formula  space group  system  theory  remark  result
Cr₄SnTe₈  R3̄m  -  r2SCAN+rVV10  -  cell volume per atom 28.7 Å^3/atom
CuMg2GaSe4  I-42m  Al on Mg's site  DD-RSH-CAM  further charges may be stable  (+/0) CTL above the VBM 3.01 eV; (+/0) CTL below the CBM 0.03 eV
Ti₃VO₈  C222  -  r2SCAN+U  -  effective density of states in the valence band at room temperature 3.9e+20 cm^-3; valence-band separation Ev1 − Ev2 within the VBM spin channel 1.58 eV; E_VBM − E_VBM(opposite spin) 1.34 eV
Ti₃O₅(SO₃)  P1  -  r2SCAN+U  -  cell volume per atom 12.9 Å^3/atom
CaNi₂Ge₂  I4/mmm  (001) slab, no spin  r²SCAN  -  γ_surf 1.19 J m⁻²
TlHg₃Cl₇  C2/m  -  r2SCAN+rVV10  -  hole density-of-states effective mass 2.1 m_e; effective density of states in the valence band at room temperature 7.7e+19 cm^-3; energy spacing of the two uppermost valence bands 0.33 eV
ordered Mg₀.₂Hg₀.₈Se  P3m1  -  r2SCAN+rVV10  -  stiffness coefficient c11 70.2 GPa; stiffness coefficient c12 46.9 GPa; stiffness coefficient c13 38.5 GPa; stiffness coefficient c33 81.4 GPa; stiffness coefficient c44 10.8 GPa; stiffness coefficient c14 0.0 GPa
NbPd₆Pt₂  C2/m  -  r²SCAN  -  interband contribution to ε2 at 3 eV 18; interband contribution to ε2 at 5 eV 5.7
Ti3V2Ge3  P63/mcm  -  r²SCAN  -  μ_0M (r2SCAN) 0.00 T
SrMg₆Cu₂  P4/mmm  -  r²SCAN  -  minimum Cu–Cu interatomic distance 2.45 angstrom; minimum Mg–Cu interatomic distance 2.73 angstrom; minimum Mg–Mg interatomic distance 3.13 angstrom; minimum Sr–Cu interatomic distance 3.37 angstrom
La₂NiMnO₆  P2₁/m  -  r2SCAN+U  -  bulk modulus B0 161 GPa
K0.5Ag0.5SbO3/KTa0.25Nb0.75O3 on K0.5Ag0.5SbO3(001)  -  -  a dielectric-dependent hybrid + SOC  this method failed a lab check: barrier for electrons  CBO (KTa₀.₂₅Nb₀.₇₅O₃ − K₀.₅Ag₀.₅SbO₃) 1.466 eV
Li₂Ca₂Cu₁₅  R3̄m  (213̄1) slab  r²SCAN  -  γ_surf 1.32 J m⁻²
C₉H₆O  P2₁2₁2₁  -  r2SCAN + SOC  -  energy separation of the spin-split valence bands 0.00 meV; conduction band spin-splitting energy 0.00 meV
CH₅ClNO₃PZn  P2₁/c  -  r2SCAN+rVV10  -  stiffness coefficient c46 -0.5 GPa
ZrTi2Pd4P4  Pm  -  r²SCAN  -  plasma energy 0.99 eV; √⟨v_F²⟩ 1.94 ×10⁵ m/s; resistivity–mean free path product (ρλ) 109 ×10⁻¹⁶ Ω m²; minimum plasma energy ħω_p 0.79 eV; largest principal value of ωp 1.24 eV; figure of merit ρλ along the optimal transport axis 80.1 ×10⁻¹⁶ Ω m²
BaIr₄Se₈  C2/m  -  r²SCAN  -  convex hull distance ΔE_hull 0.0 meV per atom; cohesive energy (E_coh) 4.61 eV atom⁻¹; mass per unit volume 9.16 g/cm^3; SOC-corrected formation energy -0.701 eV atom⁻¹
YCo2Ge2  I4/mmm  -  r²SCAN  -  yttrium electric field gradient (Vzz) -2.96 ×10²¹ V/m²; ηQ(Y) 0.35; cobalt electric field gradient (Vzz) 2.22 ×10²¹ V/m²; ηQ(Co) 0.93; Co NQCC (absolute value) 22.5 MHz; frequency of the uppermost Co NQR line 4.38 MHz
ZrBi  Cmcm  -  r²SCAN  -  450 nm reflectance 45 %; 550 nm reflectance 49 %; 633 nm reflectance 51 %; 650 nm reflectance 50 %
ScMnRhPd  F4̄3m  -  r²SCAN  -  g(EF) 0.39 per eV per atom
Ba4SrSn5O15  P4/mmm  -  r2SCAN + SOC  -  energy separation of the spin-split valence bands 0.00 meV; linear-in-k valence-band spin-splitting parameter 0.00 eV Å; conduction band spin-splitting energy 0.00 meV; linear spin-splitting coefficient of the conduction band 0.00 eV Å
MgIrNbO₆  P4₂nm  -  r²SCAN  -  stiffness coefficient c11 250 GPa; stiffness coefficient c12 173 GPa; stiffness coefficient c13 141 GPa; stiffness coefficient c33 341 GPa; stiffness coefficient c44 97.6 GPa; stiffness coefficient c66 185 GPa
Ba₂FeO₃I  P4/nmm  -  r2SCAN+rVV10  -  E_form -2.41 eV atom⁻¹
HgGa₂TeS₃  P1  -  r2SCAN+rVV10 shifted to the HSE06 gap  -  calculated blueshift of the absorption onset from the bandgap 0.16 eV; direct absorption onset at α = 10 μm⁻¹ 3.05 eV; α_dir(589 nm) 0.00 per μm; ideal solar cell efficiency for a 0.5 μm thick absorber with direct absorption only 16.5 %